First-principles data

| Crystal | Space group | System | lab value | Method | Remark | Result |
|---|---|---|---|---|---|---|
| TiO2 (112) (I41/amd)/HfZrO4 (001) (P-1) [baddeleyite (001)] junction | - | - | - | r²SCAN+rVV10 with HSE06 band edges | - | valence band offset Ev(film) − Ev(substrate) 0.03 eV; conduction band offset Ec(film) − Ec(substrate) -1.74 eV |
| chalcopyrite CdSnAs2 | I-42d | - | formation enthalpy = -60.7 kJ/mol | PBEsol | - | ΔEf -0.1 eV atom⁻¹ |
| Sc2MgZrC | P4/mmm, no. 123 | - | - | r2SCAN | - | reflectance at a wavelength of 450 nm 46 %; reflectance at a wavelength of 550 nm 52 %; reflectance at a wavelength of 633 nm 45 %; reflectance at a wavelength of 650 nm 45 % |
| Rb4LaCe3Se8 | R-3m | - | - | r²SCAN+rVV10 | - | volume per atom 33 Å³/atom |
| CaSe2 | I4/mcm, no. 140 | - | - | r2SCAN | - | vibrational Helmholtz free energy at 50 K 26 meV per atom; vibrational Helmholtz free energy at 100 K 21 meV per atom; vibrational Helmholtz free energy at 200 K -1 meV per atom; vibrational Helmholtz free energy at 298 K -34 meV per atom; vibrational Helmholtz free energy at 600 K -180 meV per atom; vibrational Helmholtz free energy at 1000 K -432 meV per atom |
| Mg2InAsN4 | Pmn21, no. 31 | - | - | Boltzmann equation in r²SCAN | - | proportion of κL due to wave-like phonon tunnelling at 300 K (Boltzmann equation, r2SCAN) 0.42 %; κL,max/κL,min at 300 K (r2SCAN, BTE) 1.31; lattice thermal conductivity along the least conductive direction at 300 K (r2SCAN) 30.0 W/mK; average phonon linewidth-to-frequency ratio at 300 K from the Boltzmann transport equation with r2SCAN 0.55 %; lattice thermal conductivity (κxx + κyy + κzz)/3 at 300 K (r2SCAN, BTE) 36.19 W/mK |
| Sc3Ti2TaN6 | C2/m | V substituting for Ti, 1 in 6 | - | PBEsol | doubtful | largest single-site spin moment (m_max) 0.548 μ_B |
| NbPd8Zn2 | C2/m | - | - | r2SCAN | - | Im ε_inter at ħω = 3 eV 16; Im ε_inter at ħω = 5 eV 5.8 |
| Rb3PmSb2Te6 | C2/m, no. 12 | - | - | r²SCAN+rVV10 | 4f levels left out | calculated energy band gap 1.7 eV |
| Ge–In0.1875Al0.8125As0.4375P0.5625 heterointerface (substrate: GaAs(110)) | - | - | - | HSE06+SOC | this method failed a lab check: barrier for electrons | conduction band offset Ec(second layer) − Ec(first layer) -0.00204 eV |
| Y3Ga5O12 garnet | - | vacant Y site | - | r²SCAN with HSE06 band edges | further charges may be stable | number of unpaired electrons per defect of charge -2 1; number of unpaired electrons per defect of charge -3 0.00 |
| CuSn2As3 | Cc, no. 9 | - | - | r²SCAN+rVV10 | - | ΔEf -0.1 eV atom⁻¹ |
| Cu3FeSe2S2 | Cmm2, no. 35 | (1,1) superlattice | - | HISS | - | calculated energy band gap 0.0 eV |
| krieselite (Al2GeO4F2) | - | substitutional S on the F site | - | r²SCAN with HSE06 band edges | further charges may be stable | 0–0 transition energy for hole capture starting from charge state -1 3.92 eV; relaxation energy for hole capture in charge state -1 1.02 eV; mean phonon energy ħω for hole capture at q = -1 70 meV; lower limit of the Huang-Rhys parameter for hole capture at q = -1 14.5; classical barrier for nonradiative hole capture in charge state -1 2.06 eV; emission peak energy for radiative hole capture in charge state -1 2.90 eV |
| TaGa | P4/mmm | - | - | r2SCAN | - | magnetic moment 0.0 μ_B/atom |
| rock-salt MnN | Fm-3m | - | MnN (θ, tetragonally distorted rocksalt, I4/mmm): ordered moment = 3.3 μB (for Mn, 298 K, neutron powder diffraction) | TM | not the ground state | density of states within about 0.4 eV of the Fermi energy 0.560 states/eV per atom; spin polarization near the Fermi level 12.18 %; largest single-site spin moment (m_max) 3.257 μ_B |
| Hf3Co2Ni | Cmmm, no. 65 | - | - | r2SCAN | - | Hf 5d orbital occupancy per atom 3.2; mean energy of the filled hafnium 5d states measured from the Fermi level -2.68 eV; Co 3d orbital occupancy per atom 7.8; mean energy of the filled cobalt 3d states measured from the Fermi level -2.56 eV; Ni 3d orbital occupancy per atom 8.8; mean energy of the filled nickel 3d states measured from the Fermi level -2.50 eV |
| TaPt | Cmcm | - | - | RPA@r²SCAN | - | ΔEf -0.6 eV atom⁻¹ |
| beta-HgS | F-43m | S on Hg's site, in the growth that favours it most | - | r²SCAN+rVV10 with HSE06 band edges | further charges may be stable | defect formation energy at mid-gap 1.12 eV |
| YMgRh | P-62m, no. 189 | - | - | r2SCAN | - | plasma frequency ωp 3.34 eV; root mean square (RMS) electron velocity on the Fermi surface 4.21 ×10⁵ m/s; interconnect figure of merit ρλ 20.3 ×10⁻¹⁶ Ω m²; ħω_p,min 3.34 eV; largest intraband plasma frequency 3.35 eV; ρλ product along the best axis 20.2 ×10⁻¹⁶ Ω m² |
| LiB3O5 (100) (Pna21) on top of CuGaS2 (110) (I-42d) | - | - | - | r²SCAN+rVV10 | - | ideal work of separation 0.589 J/m²; minimum interfacial distance 1.90 Å; dipole potential step across the interface -1.37 eV |
| BeHBr | Cmc21, no. 36 | - | - | r²SCAN+rVV10 shifted to the HSE06 gap | - | long-wavelength refractive index 1.81; ion-clamped dielectric constant 3.27; optical constant n at 589 nm 1.84; Δn(λ → ∞) 0.142; optical anisotropy Δn (589 nm) 0.151; Vd 40 |
| MnRhGe | Ima2, no. 46 | - | - | r2SCAN | - | largest site-resolved magnetic moment 3.94 μ_B; absolute value of the spin polarization at EF 35 %; energy by which FM order is favored over the best competing order 51.1 meV per magnetic atom |
| C6H6AgBF4N4 | Pc | - | - | r²SCAN+rVV10 | - | modulus of rigidity 6.3 GPa; elastic modulus (E) 16.7 GPa; Poisson's ratio 0.33; theoretical density 2.38 g/cm³; bulk modulus 15.0 GPa; universal anisotropy 9.1 |